Computed values

Sc3HfCu2 (P4/mmm), neutral Sc(Hf) center, 24-atom cell / r2SCAN meta-GGA / N(E) within ~0.4 eV of EF: 0.936 states/eV per atom
MgCrF5 (C2/c), spins up-down-up-down / GGA-PBEsol / maximum local spin moment: 2.774 μB / E − E(FM start): 3.344 meV per Cr atom
KSnPS4 (P21/c), Sb(Sn) center / r2SCAN with HSE06 band edges / 0–0 transition energy for hole capture starting from charge state 0: 1.63 eV / reorganisation energy λ for hole capture by a centre of charge 0: 1.24 eV / mean phonon energy ħω for hole capture at q = 0: 14 meV / Huang–Rhys factor (lower bound) for hole capture in the 0 charge state: 89.2 / classical barrier height Eb for nonradiative h⁺ capture at q = 0: 0.03 eV
NaScCl4 (Pbcn) / HSE06 hybrid DFT / calculated VBM–CBM gap: 5.34 eV
NaAlS2 (C2/c) / HSE06 hybrid DFT (remark: without LO-TO splitting) / maximum zone-center phonon frequency (no LO-TO splitting): 517 cm-1
Ti2GaGe3(110) slab (C222) / r2SCAN meta-GGA / surface formation energy: 1.52 J/m²
MgCdHg3S5 (R3m), -3% biaxial strain in the (10-10) plane / GGA-PBEsol / softest optical mode frequency at q = 0 (negative if unstable): 17.01 cm-1
Ba3Zn2Bi4 (C2/m) / r2SCAN+rVV10 / real part ε1 of the complex permittivity for 633 nm light: 11 / ε″(633 nm): 13
α-aluminum(III) oxide / HSE06+D3 / T_Debye: 1059 K [experiment: Debye temperature = 1030 K (corundum, 298 K, from elastic constants, from room-temperature elastic moduli)]
CaB2C6 (Fmm2), at 300 K / r2SCAN meta-GGA / phonon thermal conductivity in the a direction inside one 100 nm grain: 60 W/mK / phonon thermal conductivity in the b direction inside one 100 nm grain: 6.4 W/mK / intragranular κ_lat along the c axis (grain size 100 nm): 53 W/mK
Mg2Cd3TeS4 (I-4m2), conduction-band electrons / HSE06 with spin–orbit coupling / peak thermoelectric power factor per relaxation time at 300 K: 1.8 ×10¹⁰ W/(m K² s) / peak thermoelectric power factor per relaxation time at 600 K: 4.9 ×10¹⁰ W/(m K² s) / peak thermoelectric power factor per relaxation time at 900 K: 8.8 ×10¹⁰ W/(m K² s)
TlInAs2P4Se12 (P1) / MACE-MPA-0 (machine-learned potential) / ΔHf: -0.17 eV atom⁻¹
Cs2ZnZrSe4 (Fddd) / r2SCAN meta-GGA / volume: 36.8 Å³/atom
lithium diarsenate (Li4As2O7) (P-1) / r2SCAN meta-GGA / incompressibility: 52 GPa
Cu2HgSiTe2Se2 (C2) / r2SCAN+rVV10 / crystal density: 6.44 g/cm^3 / E_hull (compound itself excluded from the hull): 31 meV/atom / cohesive energy: 3.25 eV atom⁻¹
CoCd3O4 (Pmmm) / GGA-PBEsol (remark: doubtful: the run may have ended in a false, metastable or unconverged electronic or spin state) / calculated VBM–CBM gap: 0.00 eV